[hybrid DFT (HSE06)] trigonal lithium zirconium nitride (Li2ZrN2) in P-3m1: formation enthalpy = -1.2 eV/atom
[DFT (r2SCAN)] Ga7AlAs8 in F-43m: formation enthalpy = -0.5 eV/atom